DFT results

formula  space group  theory  result
AlIn4N4Sb  R3m, No. 160  PET-MAD-S 1.6 (machine-learned potential)  softest optical mode frequency at q = 0 (negative if unstable) 21.42 cm^-1
Pt10LaBa  Pmmm, No. 47  r²SCAN  plasma frequency 4.54 eV; square root of the mean-square Fermi velocity 4.78 ×10⁵ m/s; figure of merit ρ_0λ 12.2 ×10⁻¹⁶ Ω m²; smallest principal plasma frequency 3.92 eV; largest intraband plasma frequency 5.58 eV; product of bulk resistivity and mean free path (ρ_0λ) along the optimal axis 8.08 ×10⁻¹⁶ Ω m²